orthorhombic SrTaNO$_2$ [Ima2] | DFT-PBEsol (remark: doubtful) | relative permittivity ε$_r$ (electronic contribution, averaged over directions) 7.916 | directionally averaged long-wavelength refractive index 2.813